At the r2SCAN+rVV10 level, cubic Cs₃TeO₄Cl (P4̄3m, no. 215) shows an E_form of -1.67 eV atom⁻¹. According to r²SCAN, tetragonal V₂MnIr₂CuGa₂ (P4̄m2, no. 115) has an E_form of -0.38 eV atom⁻¹. According to r2SCAN+rVV10, rhombohedral Mg₂GeBi (R3m, no. 160) has an E_form of -0.17 eV atom⁻¹. At the r²SCAN level, cubic ZrTiMnIr (F4̄3m, no. 216) shows an E_form of -0.53 eV atom⁻¹. According to r²SCAN, ZrNbMn4 (R3m) has an E_form of -0.06 eV atom⁻¹. According to r²SCAN, cubic MnCu₄In (F4̄3m, no. 216) has an E_form of -0.06 eV atom⁻¹. According to LDA, cubic PrAs (Fm3̄m, no. 225) has an E_form of -1.51 eV atom⁻¹. In the lab, it shows a formation enthalpy of -73.4 kcal/mol (NaCl structure). According to LDA, orthorhombic ZrPtSi (Pnma, no. 62) (remark: doubtful: it includes the strain energy of another functional's geometry) has an E_form of -1.23 eV atom⁻¹.